We ran PBE+D3 on Ba2BiSbI2 (P-4m2) and found that its cell volume V is 222.9 Å³ and its number of formula units Z is 1. We ran PBEsol on tetragonal Pb$_{2}$Pd (No. 140) and found that its cell volume V is 275.0 Å³ and its number of formula units Z is 4. When orthorhombic thallium lead iodide (No. 63) is calculated with AM05, the cell volume V is 810.8 Å³ and the number of atoms in the cell is 20. When tetragonal hafnium disulfide (No. 137) is calculated with PBE, the cell volume V (Z = 2) is 122.7 Å³ and the volume per atom is 20.45 Å³. When monoclinic As$_{4}$Na$_{4}$PdPt (No. 12) is calculated with PBEsol, the cell volume V is 441.1 Å³ and the number of atoms in the cell is 20. We ran r2SCAN+rVV10 on trigonal Ga$_{3}$P$_{2}$Rh (No. 156) and found that its cell volume V (Z = 1) is 112.0 Å³. We ran r2SCAN on tetragonal Al$_{2}$CoCu (No. 139) and found that its cell volume V is 192.4 Å³, its number of atoms in the cell is 16 and its volume per atom is 12.03 Å³. We ran r2SCAN on orthorhombic Li$_{5}$NiSb$_{2}$ (No. 59) and found that its cell volume V is 293.1 Å³, its number of formula units Z is 2 and its volume per atom is 18.32 Å³. We ran r2SCAN on Ni3V2O8 (Cmce) and found that its cell volume V is 548.1 Å³, its number of formula units Z is 4 and its volume per atom is 10.54 Å³. When monoclinic ordered Na$_{0.5}$Li$_{0.5}$Mg$_{2}$InSe$_{4}$ (No. 6) is calculated with PET-OMAD-S (machine-learned potential), the cell volume V (16 atoms) is 432.8 Å³. We ran HSE06 on rhombohedral La$_{2}$MgO$_{6}$Sn (No. 148) and found that its cell volume V (hexagonal axes, Z = 3) is 385.1 Å³. We ran PBEsol on rhombohedral Li$_{6}$O$_{6}$W (No. 148) and found that its cell volume V (hexagonal axes) is 364.6 Å³ and its number of atoms in the cell is 39. We ran r2SCAN on trigonal B$_{4}$N$_{3}$P (No. 156) and found that its cell volume V (8 atoms) is 57.75 Å³. When orthorhombic AuLi$_{3}$S$_{2}$ (No. 72) is calculated with r2SCAN+D4, the cell volume V (Z = 4) is 404.4 Å³. When orthorhombic BaCu$_{3}$O$_{5}$Sr (No. 38) is calculated with HSE06, the cell volume V (Z = 2) is 282.6 Å³. We ran PBEsol on InAl2As2Sb (Imm2) and found that its cell volume V (Z = 2) is 318.4 Å³.